Simulation summary

Li4RuO4 [I4/m] by LDA (remark: another spin order may be lower) → magnetic moment 2.78 μB/formula unit
Be3BN3 [P63/mmc] by r²SCAN → magnetic moment 0.00 μB/formula unit
La4Ti3O12 [P-3] by r²SCAN → magnetic moment 0.00 μB/formula unit
In3AgAs2Se2 [Fmm2] by r²SCAN+rVV10 → magnetic moment 0.00 μB/formula unit
VTa2Si2 [P4/mbm] by r²SCAN → magnetic moment 0.83 μB/formula unit
Al3Ca3N5 [P-1] by HSE06 → magnetic moment 0.00 μB/formula unit
Ba2PaSbO6 [R3] by r²SCAN → magnetic moment 0.00 μB/formula unit
Re2La5Si2Sb2O3Br [P4/nmm] by r²SCAN+rVV10 (remark: the magnetic order is undecided) → magnetic moment 0.00 μB/formula unit